Computed values

We ran r2SCAN and r2SCAN+rVV10 on Al3DyCl12 (P3_112) and found that its refractive indices for light polarised (across c) is 1.584 and its refractive indices for light polarised (along c) is 1.567.